DFT results

Compound, Symmetry, Functional, Remark, Result
Fe(BF4)F, "C2/c, no. 15", r2SCAN+U, -, unit-cell volume (Z = 4) 366.8 Å³; volume per atom 13.10 Å³
In4NPAs2, "I-4, no. 82", GFN1-xTB (tight binding), -, volume of the conventional unit cell 387.1 Å³; number of formula units Z 2
Ca2PtGaO6, "R-3, no. 148", r2SCAN+D3(BJ)-ATM, -, "volume of the conventional unit cell (hexagonal axes, 30 atoms) 336.1 Å³"
AlAs, Cmcm, GFN1-xTB (tight binding), doubtful, cell volume V (Z = 4) 132.5 Å³; volume per atom 16.57 Å³
HgZnSiTe4, "I-4, no. 82", r2SCAN, -, cell volume 440.2 Å³; number of formula units Z 2
CsHg4Bi3, "P4/mmm, no. 123", PBE, -, unit cell volume (Z = 1) 280.9 Å³; volume per atom 35.11 Å³
spinel ZnSc2O4, -, PBE, -, cell volume V 681.7 Å³; number of atoms in the cell 56
NaTlSe2, "I-4m2, no. 119", r2SCAN, -, unit cell volume (Z = 2) 209.9 Å³; volume per atom 26.24 Å³
CuGeAsSe, "Pmn21, no. 31", r2SCAN, -, unit-cell volume (8 atoms) 174.1 Å³
Y2C, R-3m, PBEsol, -, unit-cell volume (hexagonal axes) 200.7 Å³; number of formula units Z 3
ZrTa2Al4, "I4/mmm, no. 139", rev-vdW-DF2, -, unit-cell volume (Z = 2) 245.8 Å³
CaMgLa2, "P4mm, no. 99", MACE-MPA-0 (machine-learned potential), -, unit cell volume (4 atoms) 139.7 Å³